At the r2SCAN+rVV10 level, CsCdBrCl2 (P4/mmm) shows a total magnetic moment per formula unit of 0.00 μB.
According to r²SCAN, PbO2 (P-1) has a total magnetic moment per formula unit of 0.00 μB.
According to revTPSS, CoAg (Cmmm) (remark: another spin order may be lower) has a net moment of 1.76 μB/formula unit.
At the r²SCAN level, Y7IrS5 (Cmc21) shows a magnetic moment of 0.32 μB/formula unit.
According to r²SCAN, Zr6WTe2 (P-62m) has a net magnetic moment of 1.25 μB per formula unit.
At the r2SCAN+U level, Rb3SrPu2O9 (Cm) shows a magnetic moment per formula unit of 1.00 μB.
According to r2SCANh, hexagonal Mn5Si3 (P63/mcm) has a net magnetic moment of 15.25 μB per formula unit.
According to r2SCAN+rVV10, IrTeBr (P3m1) has a net moment of 0.00 μB/formula unit.
According to r²SCAN, RuNb8O9 (Pmmm) (remark: the magnetic order is undecided) has a total magnetic moment of 0.23 μB per formula unit.
According to r2SCAN+rVV10, MgNi2Bi (Cmcm) (remark: the magnetic order is undecided) has a magnetic moment per formula unit of 0.00 μB.
According to r²SCAN, Sc4RhIn (P4/mmm) (remark: another spin order may be lower) has a total magnetic moment of 2.50 μB per formula unit.
At the PBEsol level, HfVGe (I4/mmm) shows a net magnetic moment of 0.00 μB/formula unit.
At the HSEsol level, MgZnTe2 (P-4m2) shows a total magnetic moment of 0.00 μB per formula unit.
According to HSEsol, CaMg12Cd3Te16 (I-43m) has a net moment of 0.00 μB/formula unit.
According to PBEsol, NbVN2 (P63/mmc) has a total spin moment of 0.00 μB/formula unit.
According to LDA, L10 FeNi (P4/mmm) has a magnetic moment per formula unit of 3.01 μB.
At the r²SCAN level, BaBiO(BO3) (P21/m) shows a total magnetic moment of 0.00 μB per formula unit.
At the r²SCAN level, CaIr2O6 (P-31m) (remark: other calculations of this phase find no net moment) shows a total spin moment of 3.99 μB/formula unit.
At the r2SCAN+U level, NiFeVO4 (Imma) shows a magnetic moment per formula unit of 1.00 μB.
At the r2SCAN+U+rVV10 level, K2Mn5Cl12 (P2/m) (remark: the magnetic order is undecided) shows a total spin moment of 25.00 μB/formula unit.
According to r²SCAN, PtGe2 (Pnnm) has a total magnetic moment per formula unit of 0.00 μB.
According to r²SCAN, Cs2Pb2S3 (I213) has a net moment of 0.00 μB/formula unit.
At the r²SCAN level, Pt4Ge (P-421c) shows a total spin moment of 0.00 μB per formula unit.
At the r2SCANh level, Ba23HgMo8O48 (P-1) shows a magnetic moment per formula unit of 0.00 μB.
At the r2SCAN+U level, La5W2O12 (C2/m) (remark: the magnetic order is undecided) shows a total spin moment per formula unit of 1.00 μB.
At the PBE+D2 level, Ge2VSbTe5 (P3m1) (remark: another spin order may be lower) shows a magnetic moment per formula unit of 2.08 μB.
According to r²SCAN, TlInPb2 (P4/mmm) has a total magnetic moment of 0.00 μB/formula unit.
According to PW91, Fe3Co2Pd (P4/mmm) (remark: another spin order may be lower) has a magnetic moment of 12.34 μB/formula unit.
According to rev-vdW-DF2, Bi2Ga2Te5 (P-3m1) has a total magnetic moment of 0.00 μB/formula unit.
According to r²SCAN, LiPa3O8 (P-62c) has a total spin moment of 0.00 μB/formula unit.
According to r²SCAN, Dy2Al3Si2 (C2/m) (remark: 4f moments left out) has a net magnetic moment of 0.00 μB/formula unit.
At the r²SCAN level, HfTi2N3 (P-3m1) shows a total magnetic moment of 0.00 μB per formula unit.